DFT results

Calculations on perovskite YScO3 with r2SCAN yield a mean coefficient of linear thermal expansion at 1000 K of 9.1 ppm/K and a mean coefficient of linear thermal expansion at 1300 K of 9.2 ppm/K.
Calculations on L21 Co2FeGe with r2SCAN yield a mean coefficient of linear thermal expansion at 100 K of 5.2 ppm/K, a mean coefficient of linear thermal expansion at 200 K of 8.7 ppm/K, a mean coefficient of linear thermal expansion at 300 K of 9.7 ppm/K, a mean coefficient of linear thermal expansion at 400 K of 10.1 ppm/K, a mean coefficient of linear thermal expansion at 500 K of 10.3 ppm/K and a mean coefficient of linear thermal expansion at 700 K of 10.4 ppm/K.
Calculations on the holmium nickel carbide HoNiC2 (space group Amm2) with r2SCAN yield a mean coefficient of linear thermal expansion at 1000 K of 9.4 ppm/K and a mean coefficient of linear thermal expansion at 1300 K of 9.5 ppm/K.
Calculations on wurtzite-derived Zn2PN3 with r2SCAN yield a mean coefficient of linear thermal expansion at 100 K of 1.7 ppm/K, a mean coefficient of linear thermal expansion at 200 K of 3.7 ppm/K, a mean coefficient of linear thermal expansion at 300 K of 5.1 ppm/K, a mean coefficient of linear thermal expansion at 400 K of 5.9 ppm/K, a mean coefficient of linear thermal expansion at 500 K of 6.5 ppm/K and a mean coefficient of linear thermal expansion at 700 K of 7.0 ppm/K.
Calculations on the barium copper oxide BaCu2O2 (space group I41/amd) with r2SCAN yield a mean coefficient of linear thermal expansion at 100 K of 6.9 ppm/K, a mean coefficient of linear thermal expansion at 200 K of 9.3 ppm/K, a mean coefficient of linear thermal expansion at 300 K of 10.4 ppm/K, a mean coefficient of linear thermal expansion at 400 K of 10.8 ppm/K, a mean coefficient of linear thermal expansion at 500 K of 11.1 ppm/K and a mean coefficient of linear thermal expansion at 700 K of 11.4 ppm/K.
With r2SCAN, we obtain for InNbO4 (space group P2/c) a mean coefficient of linear thermal expansion at 1000 K of 6.0 ppm/K and a mean coefficient of linear thermal expansion at 1300 K of 6.1 ppm/K.
Calculations on the scandium carbide Sc4C3 (space group I-43d) with r2SCAN yield a mean coefficient of linear thermal expansion at 1000 K of 10.4 ppm/K and a mean coefficient of linear thermal expansion at 1300 K of 10.5 ppm/K.
With r2SCAN, we obtain for tetragonal WSi2 (space group I4/mmm) a mean coefficient of linear thermal expansion at 1000 K of 7.4 ppm/K and a mean coefficient of linear thermal expansion at 1300 K of 7.5 ppm/K.
With r²SCAN+U, we obtain for the magnesium vanadium oxide MgV2O4 (space group I41/a) a mean coefficient of linear thermal expansion at 1000 K of 7.4 ppm/K and a mean coefficient of linear thermal expansion at 1300 K of 7.5 ppm/K.
With r2SCAN, we obtain for Be2TeSe (space group I-42d) a mean coefficient of linear thermal expansion at 100 K of 2.5 ppm/K, a mean coefficient of linear thermal expansion at 200 K of 6.0 ppm/K, a mean coefficient of linear thermal expansion at 300 K of 8.1 ppm/K, a mean coefficient of linear thermal expansion at 400 K of 9.1 ppm/K, a mean coefficient of linear thermal expansion at 500 K of 9.7 ppm/K and a mean coefficient of linear thermal expansion at 700 K of 10.2 ppm/K.
With r²SCAN+U, we obtain for the barium nickel oxide BaNi4O8 (space group R-3m) a mean coefficient of linear thermal expansion at 100 K of 2.2 ppm/K, a mean coefficient of linear thermal expansion at 200 K of 4.5 ppm/K, a mean coefficient of linear thermal expansion at 300 K of 6.0 ppm/K, a mean coefficient of linear thermal expansion at 400 K of 6.8 ppm/K, a mean coefficient of linear thermal expansion at 500 K of 7.2 ppm/K and a mean coefficient of linear thermal expansion at 700 K of 7.6 ppm/K.
With r2SCAN, we obtain for D03 FeCo3 a mean coefficient of linear thermal expansion at 1000 K of 9.7 ppm/K and a mean coefficient of linear thermal expansion at 1300 K of 9.8 ppm/K.
With r²SCAN+rVV10, we obtain for ordered W0.5Mo0.5Se2 (space group P-6m2) a mean coefficient of linear thermal expansion at 1000 K of 8.0 ppm/K and a mean coefficient of linear thermal expansion at 1300 K of 8.1 ppm/K.